- tetragonal Al2Pt3Zn (P4/mmm): r2SCAN formation energy -0.89 eV/atom
- orthorhombic SnTaV (Imma): LDA formation energy 0.15 eV/atom
- MgZn2HgSe4 (Ama2): PBEsol formation energy -0.67 eV/atom
- monoclinic Cl5PuV (P21/m): r2SCAN+U+rVV10 formation energy -2.04 eV/atom
- tetragonal As4Cs4HfLi2Mg (I-42m): optB86b-vdW formation energy -0.75 eV/atom
- orthorhombic Co3Ni13 (Amm2): r2SCAN formation energy 0.03 eV/atom
- Mg2Zn3Ga2 (C2/m): r2SCAN formation energy -0.06 eV/atom
- BaAg2HfSe4 (I222): r2SCAN formation energy -1.19 eV/atom
- α-CTa2: revPBE formation energy -0.60 eV/atom [observed: formation enthalpy = -203 kJ/mol, or -0.7013 eV/atom (298 K)]
- Fe4Si3Ge (Im-3m): TPSS formation energy -0.43 eV/atom
- orthorhombic GeO8Pt2Sn (Immm): SevenNet-0 (machine-learned potential) formation energy -1.03 eV/atom
- monoclinic BrClH2O2Rb4 (Pm): r2SCAN+D3(BJ)-ATM formation energy -1.75 eV/atom
- rhombohedral Ca4ClIN2 (R-3m): PET-OMat-S (machine-learned potential) formation energy -1.45 eV/atom
- tetragonal Ag2Al2La (I4/mmm): PBEsol formation energy -0.37 eV/atom
- tetragonal O16Rh3Sr8Ti (I-42m): r2SCAN formation energy -2.50 eV/atom
- ZnSi2O5 (Cmcm): PBEsol formation energy -2.27 eV/atom
- Na2FeSnO4 (P2/m): r2SCAN+U formation energy -1.85 eV/atom
- tetragonal B4ErNi (I4/mmm): r2SCAN formation energy -0.64 eV/atom
- tetragonal IrZr2 (I4/mmm): HSE06 formation energy -0.70 eV/atom
- rhombohedral Cd6MgS7 (R3m): GAM (remark: doubtful: it includes the strain energy of another functional's geometry) formation energy -0.62 eV/atom
- V0.75Lu0.25B2 (P6/mmm), random alloy: r2SCAN formation energy -0.72 eV/atom
- rhombohedral Al4C5Ti2 (R-3m): r2SCAN formation energy -0.42 eV/atom
- tetragonal CaO12Sr3Zr4 (P-42m): PBEsol formation energy -3.37 eV/atom
- orthorhombic Au3GeLa2 (Pmm2): r2SCAN formation energy -0.90 eV/atom